DFT results

Calculations on CuZnSi4O10 in P4/ncc with r²SCAN yield a conventional cell volume of 753.3 Å³ and a number of formula units Z of 4. Calculations on copper cobalt tin selenide (CuCoSnSe4) in Imma with r²SCAN+rVV10 yield a unit cell volume of 576.5 Å³, a number of formula units Z of 4 and a volume per atom of 20.59 Å³. Calculations on tin silicide (SnSi9) in I-4 with r²SCAN yield a unit cell volume of 426.1 Å³ and a number of formula units Z of 2. With PET-MAD-S 1.6 (machine-learned potential), we obtain for tantalum vanadium sulfide (TaVS5) in I4mm a unit cell volume of 442.2 Å³, a number of formula units Z of 2 and a volume per atom of 31.59 Å³. With GGA-PBEsol, we obtain for strontium nickel silicide (Sr2NiSi3) in P-62m a unit cell volume of 383.1 Å³, a number of formula units Z of 3 and a volume per atom of 21.28 Å³. Calculations on the Li-Fe-Pt compound LiFePt2 in P4/mmm with r²SCAN yield a volume of the conventional unit cell of 53.96 Å³, a number of atoms in the cell of 4 and a volume per atom of 13.49 Å³. Calculations on tungsten phosphide (W2P) in I4/mcm with TM yield a unit cell volume of 168.1 Å³ and a number of formula units Z of 4. With r²SCAN, we obtain for yttrium magnesium gallium silicide (Y3Mg3Ga2Si) in P-62m a volume of the unit cell of 200.9 Å³ and a number of formula units Z of 1. With r²SCAN+U, we obtain for barium copper oxide (BaCu2O2) in I41/amd a conventional cell volume (20 atoms) of 328.8 Å³. With r²SCAN, we obtain for PbTi2GeO6 in R3 a unit cell volume (hexagonal axes) of 443.7 Å³ and a number of formula units Z of 3. Calculations on the Mn-In-Sn compound MnInSn in P4/nmm with r²SCAN yield a volume of the unit cell (6 atoms) of 132.5 Å³ and a volume per atom of 22.09 Å³. With PET-OMat-S (machine-learned potential), we obtain for lanthanum copper silicide (LaCuSi) in P63/mmc a cell volume of 128.6 Å³ and a number of formula units Z of 2.